Calculated properties

| formula | symmetry | theory | result |
|---|---|---|---|
| NiFeO(AsO4) | P-1, No. 2 | r2SCAN+U | unit cell volume (Z = 4) 352.3 Å³ |
| Li3VO4 | C2/m | LDA | cell volume V (16 atoms) 127.9 Å³ |
| Pb4SSe3 | Cmmm, No. 65 | r²SCAN | volume of the conventional unit cell 460.2 Å³; number of formula units Z 2 |
| LiBGeO4 | I-4 | WC | cell volume V 141.9 Å³; number of formula units Z 2 |
| EuMg2Si2 | P4/mmm, No. 123 | r²SCAN | unit cell volume 107.6 Å³; number of atoms in the cell 5; volume per atom 21.52 Å³ |
| NaGa2 | I4/mmm, No. 139 | PW91 | cell volume V (6 atoms) 126.9 Å³ |
| CsRbTl2Hg2S4 | P2, No. 3 | PET-OMAD-S (machine-learned potential) | volume of the unit cell 336.3 Å³; number of formula units Z 1 |
| thenardite-type silver sulfate | - | MACE-MPA-0 (machine-learned potential) | unit cell volume (56 atoms) 819.5 Å³ |
| Ba4Rh6O19 | I23, No. 197 | r²SCAN | unit-cell volume 819.0 Å³; number of formula units Z 2; volume per atom 14.12 Å³ |
| TaW2 | I4/mmm | r²SCAN | unit cell volume (Z = 2) 98.88 Å³; volume per atom 16.48 Å³ |
| Tb3ReB7 | Cmcm, No. 63 | r²SCAN | unit cell volume 527.6 Å³; number of formula units Z 4; volume per atom 11.99 Å³ |
| CuSn2As3 | Cc, No. 9 | PBEsol | volume of the conventional unit cell 606.2 Å³; number of atoms in the cell 24; volume per atom 25.26 Å³ |
| GdFeO3-type BiRhO3 | - | MACE-MPA-0 (machine-learned potential) | unit cell volume 254.2 Å³; number of formula units Z 4 |
| CsLuZn3Se5 | R3m, No. 160 | r²SCAN | unit cell volume (hexagonal axes, 30 atoms) 783.0 Å³; volume per atom 26.10 Å³ |
| Ca2NiAuIn4 | Amm2, No. 38 | r²SCAN | cell volume V (Z = 2) 360.8 Å³ |
| CsAsS6 | Pmn21, No. 31 | r2SCAN+rVV10 | unit-cell volume (16 atoms) 457.9 Å³ |